With HSE, we obtain for GdAuOSe in P4/nmm a volume of the conventional unit cell (Z = 2) of 148.7 Å³.

With r²SCAN, we obtain for trigonal H2NaPd2 in P-3m1 a unit cell volume (5 atoms) of 55.50 Å³.

Calculations on monoclinic AsLa4NSb2 in P2/m with GGA-PBEsol yield a cell volume of 223.1 Å³ and a number of formula units Z of 1.

Calculations on Na3GdO3 in P-31m with r²SCAN yield a unit cell volume (14 atoms) of 204.7 Å³.

Calculations on cubic Ag4CaZn in F-43m with r²SCAN yield a unit cell volume of 476.0 Å³ and a number of formula units Z of 4.

Calculations on GeSiO4 in Pnc2 with r²SCAN yield a cell volume of 100.8 Å³ and a number of formula units Z of 2.

With PET-OMat-S (machine-learned potential), we obtain for trigonal AsIn2P in P3m1 a unit-cell volume (4 atoms) of 112.1 Å³.

With GGA-PBEsol, we obtain for tetragonal NbTaZn6 in P4/mmm a unit-cell volume of 116.2 Å³ and a number of formula units Z of 1.